Calculated properties

We ran r²SCAN with HSE06 band edges on a nitrogen antisite on the aluminum site in ordered In$_{0.5}$Al$_{0.5}$N (space group #122) (μ$_i$ fixed by the host's decomposition phases) and found that its formation energy (charge +2, Fermi level at VBM) is 4.09 eV, its formation energy (charge +1, Fermi level at VBM) is 5.25 eV and its formation energy (charge 0, Fermi level at VBM) is 7.59 eV.
We ran HSE06 + spin-orbit coupling on holes in MgHfPt$_2$Sb$_2$ (space group #122) and found that its Seebeck coefficient (1e+18 cm⁻³ doping, 900 K) is 39 μV/K, its Seebeck coefficient (1e+19 cm⁻³ doping, 900 K) is 146 μV/K and its Seebeck coefficient (1e+20 cm⁻³ doping, 900 K) is 172 μV/K.
We ran r²SCAN+rVV10 on In$_{31}$CrTe$_{16}$S$_{32}$ (space group #8) (remark: the magnetic order is undecided) and found that its maximum on-site magnetic moment is 2.68 μ_B, its magnetization is 0.01 T and its FM stabilisation energy against the most favourable competing order is 0.0 meV per magnetic atom.
We ran DFT (r2SCAN) on Zr6Cu5Ga (space group Immm) and found that its magnetization is 0.20 T and its DOS spin polarization at E$_F$ is -51 %.
We ran r²SCAN + spin-orbit coupling on RbK2Mg2F7 (space group I4/mmm) and found that its r2SCAN-calculated gap including spin-orbit effects is 7.66 eV.
When HfSnSSe3 (space group Cm) is calculated with HSE06+D3(BJ), the calculated electronic band gap is 1.15 eV.
We ran DFT (r2SCAN) on SrGaN (space group #129) ([100] axis strained by -3%, remaining dimensions unchanged) and found that its density of electronic states g(E) within roughly 0.2 eV on either side of the Fermi level is 0.168 states/eV per atom, its energy difference ΔE with respect to the unstrained lattice is 5.790 meV per atom and its uniaxial stress (tension positive) is -3.430 GPa.
When electrons in Ta2W2O11 (space group R-3m) is calculated with r²SCAN + spin-orbit coupling, the Seebeck coefficient (1e+18 cm⁻³ doping, 900 K) is -641 μV/K, the Seebeck coefficient (1e+19 cm⁻³ doping, 900 K) is -444 μV/K, the Seebeck coefficient (1e+20 cm⁻³ doping, 900 K) is -256 μV/K and the Seebeck coefficient (1e+21 cm⁻³ doping, 900 K) is -126 μV/K.